With r²SCAN shifted to the HSE06 gap+SOC, we obtain for orthorhombic thallium iodide a calculated blueshift of the absorption onset from the bandgap of 0.21 eV, an optical absorption edge at 10 μm⁻¹ (direct transitions only) of 2.76 eV, a coefficient of direct absorption for 589 nm light of 0.00 per μm and a limiting efficiency of a 0.5-micrometre-thick solar cell based on the direct absorption spectrum of 14.7 %. Calculations on orthorhombic Rb2PtSe2 [No. 71] with r²SCAN+rVV10 shifted to the HSE06 gap yield a calculated blueshift of the absorption onset from the bandgap of 0.69 eV, an optical absorption edge at 10 μm⁻¹ (direct transitions only) of 3.25 eV, a coefficient of direct absorption for 589 nm light of 0.00 per μm and a limiting efficiency of a 0.5-micrometre-thick solar cell based on the direct absorption spectrum of 5.3 %. With r²SCAN shifted to the HSE06 gap, we obtain for rhombohedral Nb2Ru3Ge2 [No. 160] a calculated blueshift of the absorption onset from the bandgap of 0.74 eV, an optical absorption edge at 10 μm⁻¹ (direct transitions only) of 1.89 eV, a coefficient of direct absorption for 589 nm light of 34 per μm and a limiting efficiency of a 0.5-micrometre-thick solar cell based on the direct absorption spectrum of 11.7 %. With r²SCAN+rVV10 shifted to the HSE06 gap, we obtain for monoclinic Ag2MgCl6 [No. 14] a calculated blueshift of the absorption onset from the bandgap of 0.00 eV, an optical absorption edge at 10 μm⁻¹ (direct transitions only) of 1.41 eV, a coefficient of direct absorption for 589 nm light of 34 per μm and a limiting efficiency of a 0.5-micrometre-thick solar cell based on the direct absorption spectrum of 33.5 %. Calculations on triclinic BaLaBiNiO6 [No. 1] with r²SCAN+U shifted to the HSE06 gap yield a calculated blueshift of the absorption onset from the bandgap of 0.70 eV, an optical absorption edge at 10 μm⁻¹ (direct transitions only) of 3.09 eV, a coefficient of direct absorption for 589 nm light of 0.15 per μm and a limiting efficiency of a 0.5-micrometre-thick solar cell based on the direct absorption spectrum of 10.6 %. With r²SCAN+rVV10 shifted to the HSE06 gap, we obtain for monoclinic Cs4AgBr2Cl [No. 10] a calculated blueshift of the absorption onset from the bandgap of 0.10 eV, an optical absorption edge at 10 μm⁻¹ (direct transitions only) of 2.77 eV, a coefficient of direct absorption for 589 nm light of 0.00 per μm and a limiting efficiency of a 0.5-micrometre-thick solar cell based on the direct absorption spectrum of 8.1 %. Calculations on PbNiUO6 [P312] with r²SCAN+U shifted to the HSE06 gap yield a calculated blueshift of the absorption onset from the bandgap of 0.12 eV, an optical absorption edge at 10 μm⁻¹ (direct transitions only) of 3.11 eV, a coefficient of direct absorption for 589 nm light of 0.00 per μm and a limiting efficiency of a 0.5-micrometre-thick solar cell based on the direct absorption spectrum of 11.1 %. With r²SCAN shifted to the HSE06 gap, we obtain for monoclinic LiBaPuO3 [No. 11] a calculated blueshift of the absorption onset from the bandgap of 0.00 eV, an optical absorption edge at 10 μm⁻¹ (direct transitions only) of 2.25 eV, a coefficient of direct absorption for 589 nm light of 6.6 per μm and a limiting efficiency of a 0.5-micrometre-thick solar cell based on the direct absorption spectrum of 29.7 %. With r²SCAN shifted to the HSE06 gap, we obtain for Ag2PS3 [P212121] a calculated blueshift of the absorption onset from the bandgap of 0.29 eV, an optical absorption edge at 10 μm⁻¹ (direct transitions only) of 3.34 eV, a coefficient of direct absorption for 589 nm light of 0.00 per μm and a limiting efficiency of a 0.5-micrometre-thick solar cell based on the direct absorption spectrum of 6.1 %. With r²SCAN+U shifted to the HSE06 gap, we obtain for orthorhombic Ga2CrSbO8 [No. 65] a calculated blueshift of the absorption onset from the bandgap of 0.43 eV, an optical absorption edge at 10 μm⁻¹ (direct transitions only) of 2.17 eV, a coefficient of direct absorption for 589 nm light of 4.2 per μm and a limiting efficiency of a 0.5-micrometre-thick solar cell based on the direct absorption spectrum of 19.2 %. Calculations on rhombohedral ordered Hg0.5Cd0.5S [No. 166] with r²SCAN+rVV10 shifted to the HSE06 gap yield a calculated blueshift of the absorption onset from the bandgap of 0.81 eV, an optical absorption edge at 10 μm⁻¹ (direct transitions only) of 3.49 eV, a coefficient of direct absorption for 589 nm light of 0.39 per μm and a limiting efficiency of a 0.5-micrometre-thick solar cell based on the direct absorption spectrum of 11.6 %. With r²SCAN shifted to the HSE06 gap, we obtain for orthorhombic Mg2TeS4 [No. 43] a calculated blueshift of the absorption onset from the bandgap of 0.28 eV, an optical absorption edge at 10 μm⁻¹ (direct transitions only) of 2.16 eV, a coefficient of direct absorption for 589 nm light of 6.6 per μm and a limiting efficiency of a 0.5-micrometre-thick solar cell based on the direct absorption spectrum of 19.4 %. Calculations on monoclinic SrPb2I6 [No. 12] with r²SCAN shifted to the HSE06 gap+SOC yield a calculated blueshift of the absorption onset from the bandgap of 0.03 eV, an optical absorption edge at 10 μm⁻¹ (direct transitions only) of 3.03 eV, a coefficient of direct absorption for 589 nm light of 0.00 per μm and a limiting efficiency of a 0.5-micrometre-thick solar cell based on the direct absorption spectrum of 9.2 %. Calculations on trigonal NaOsTeO6 [No. 149] with r²SCAN shifted to the HSE06 gap yield a calculated blueshift of the absorption onset from the bandgap of 0.07 eV, an optical absorption edge at 10 μm⁻¹ (direct transitions only) of 2.50 eV, a coefficient of direct absorption for 589 nm light of 0.00 per μm and a limiting efficiency of a 0.5-micrometre-thick solar cell based on the direct absorption spectrum of 16.1 %. Calculations on RbAgCoBr5 [C2/c] with r²SCAN+U+rVV10 shifted to the HSE06 gap yield a calculated blueshift of the absorption onset from the bandgap of 0.01 eV, an optical absorption edge at 10 μm⁻¹ (direct transitions only) of 0.87 eV, a coefficient of direct absorption for 589 nm light of 17 per μm and a limiting efficiency of a 0.5-micrometre-thick solar cell based on the direct absorption spectrum of 27.8 %. With r²SCAN+rVV10 shifted to the HSE06 gap, we obtain for Cs2In2Bi2O [C2/m] a calculated blueshift of the absorption onset from the bandgap of 0.13 eV, an optical absorption edge at 10 μm⁻¹ (direct transitions only) of 1.81 eV, a coefficient of direct absorption for 589 nm light of 22 per μm and a limiting efficiency of a 0.5-micrometre-thick solar cell based on the direct absorption spectrum of 25.5 %.